DFT results

With r²SCAN, we obtain for SnPtLi4 (space group P6/mmm) a volume of the unit cell of 92.64 Å³, a number of formula units Z of 1 and a volume per atom of 15.44 Å³.
Calculations on IrFe3Y2 (space group R-3m) with GGA-PBE yield a volume of the conventional unit cell (hexagonal axes, Z = 3) of 302.4 Å³.
With vdW-DF2, we obtain for PtSr2P (space group Amm2) a volume of the unit cell of 227.0 Å³ and a number of formula units Z of 2.
Calculations on GaAl5As4Sb2 (space group P1) with CHGNet 0.3.0 (machine-learned potential) yield a conventional cell volume (Z = 1) of 305.3 Å³ and a volume per atom of 25.44 Å³.
With HSE, we obtain for CuLiPd6Pt4 (space group I4/mmm) a unit cell volume (Z = 2) of 345.9 Å³.
Calculations on Ti3Nb2Al3 (space group P63/mcm) with GGA-PBEsol yield a unit cell volume (Z = 2) of 271.1 Å³.
With r2SCAN+rVV10, we obtain for BaZrSe2S (space group P4/mmm) a volume of the conventional unit cell (5 atoms) of 137.8 Å³.
Calculations on HfSn2S2Te3Se (space group P1) with r2SCAN+D3(BJ) (remark: doubtful: it relaxed to a cell whose proportions differ from the given one's by over 8%) yield a conventional cell volume of 261.3 Å³, a number of formula units Z of 1 and a volume per atom of 29.03 Å³.